- Zr$_6$Ga$_2$B (space group P-62m): DFT-r2SCAN total magnetic moment per atom 0.00 μB/atom
- Mg$_3$MoN$_3$ (space group Cmcm), at T = 600 K: DFT-r2SCAN κ$_L$ along a in a single 100 nm grain 3.6 W m⁻¹ K⁻¹, intragranular κ$_{lat}$ along the b axis (grain size 100 nm) 2.9 W m⁻¹ K⁻¹, intragrain lattice thermal conductivity along c for a grain size of 100 nm 3.5 W m⁻¹ K⁻¹
- ZrTl6 (space group Fm-3m), on the lattice of ZrIn6: DFT-r2SCAN compression modulus 82 GPa
- Sr0.667Ca0.333Ta2O6 (space group Pnma), random alloy: DFT-r2SCAN average nearest-neighbor distance d(Sr–O) 2.58 Å, average nearest-neighbor distance d(Ca–O) 2.52 Å
- LiCdInSe$_3$ (space group Cm), biaxial ε$_∥$ = +3%, (010) plane: HSEsol computed E$_g$ 1.73 eV
- Sc3Pd4Sn (space group P4/mmm): DFT-r2SCAN L* (CIELAB colour) 71, redness (a*) 7, CIE b* 11, chroma C* 13
- Al$_2$VO$_4$ (space group Imma): DFT-r2SCAN total magnetic moment per atom 0.00 μB/atom
- RbAg2FeV2O8 (space group P-3): r²SCAN+U (remark: without LO-TO splitting) highest phonon wavenumber at q = 0 (without LO–TO splitting) 925 1/cm
- BeGa2SnAs4 (space group I-42m): DFT-r2SCAN total magnetic moment per atom 0.00 μB/atom
- La4Ni2InB6 (space group R-3m): DFT-r2SCAN ΔH$_f$ -0.53 eV per atom
- Cs$_2$AgAmCl$_6$ (space group Fm-3m): DFT-HSE06 computed smallest valence-to-conduction band separation at the same k-point 2.47 eV
- CuMnHfS$_4$ (space group Imma), at T = 300 K: DFT-r2SCAN phonon thermal conductivity 3.8 W m⁻¹ K⁻¹, isotopically pure lattice thermal conductivity 3.8 W m⁻¹ K⁻¹, lattice contribution to the thermal conductivity with 100 nm grains 2.0 W m⁻¹ K⁻¹, lattice contribution to the thermal diffusivity 1.9 mm²/s, isochoric heat capacity Cv 1.99 MJ/(m³ K), heat-capacity-weighted mean anharmonic linewidth relative to frequency (%) 3.1
- SrNi$_{10}$P$_6$ (space group Pnma): DFT-r2SCAN V$_{zz}$ at the Sr nucleus 3.19 ×10²¹ V/m², η$_Q$(Sr) 0.90, magnitude of C$_Q$(Sr) 23.5 MHz, highest Sr NQR frequency 3.65 MHz
- MgZn$_7$Se$_8$ (space group F-43m): DFT-HSE06 hole Fermi surface complexity factor (HSE06) 1.9, HSE06 hole effective mass along the lightest direction 0.72 m_e, largest eigenvalue of the HSE06 hole effective mass tensor 0.72 m_e, smallest HSE06-calculated vertical energy distance from the hole band to the next band near the VB edge 0.00 eV, assured valence-band Fermi surface complexity factor N$_v$*K* from HSE06 1.9, assured HSE06 hole DOS effective mass 1.10 m_e
- La1 Mg1 O6 Ru1 Sr1 (space group Pc): DFT-r2SCAN number of electrons in occupied 5d states per La atom 1.2, lanthanum 5d band centre (filled states only, valence band top at zero) -3.11 eV, number of electrons in occupied 4f states per La atom 0.2, lanthanum 4f band centre (filled states only, valence band top at zero) -2.17 eV, number of electrons in occupied 4d states per Ru atom 5.5, ruthenium 4d band centre (filled states only, valence band top at zero) -4.17 eV
- Cs$_2$PtBr$_2$Cl$_2$ (space group Pmm2): r²SCAN+rVV10 conduction-band effective mass along b 0.66 m_e, electron effective mass along the c axis 0.69 m_e, electron effective mass m$_e$* along the a direction 15 m_e
- NaCa2Br5 (space group Cmcm): DFT-HSE06 computed E$_g$ 5.53 eV
- SnSiGe2 (space group Pmc21), (010) surface, 7.1 Å film, hydrogen-capped: optB86b-vdW (remark: doubtful: it includes the strain energy of another functional's geometry) surface formation energy with respect to the bulk and H$_2$ molecules 0.558 J m-2
- La$_2$Pd$_2$O$_5$ (space group P4$_2$/m), $\mathrm{C_{O}}$, Wyckoff site 8k, x = 0.2, y = 0.59, z = 0.24: r²SCAN with HSE06 band edges number of singly occupied orbitals in the +2 charge state 0.00, number of singly occupied orbitals in the 0 charge state 0.00, number of singly occupied orbitals in the -1 charge state 1
- FrSbF$_6$ (space group R-3): DFT-r2SCAN electronic band gap at the r2SCAN level without SOC 6.29 eV
- MgS (space group P4$_2$/mnm): DFT-r2SCAN computed E$_g$ 4.08 eV
- TaW5Nb (space group Fmm2): MACE-MPA-0 (machine-learned potential) atomic volume 16.6 Å³ per atom
- InAl$_2$BN$_4$ (space group P-42m), $\mathrm{V_{N}}^{0}$, simulation box of 32 atoms: DFT-HSE06 maximum host-atom displacement Δr$_{max}$ 0.429 Å
- triclinic double perovskite Sr$_2$MgMoO$_6$: DFT-PBEsol lowest ω$_{opt}$(Γ) (< 0 if imaginary) 28.06 1/cm